Calculated properties

When GaSbO4 (space group Cmmm) is calculated with an optimally tuned hybrid (PBE-based), the optimally tuned αSR is 26.2 % and the quadratic spread of the Wannier function used to tune the functional is 0.84 Å².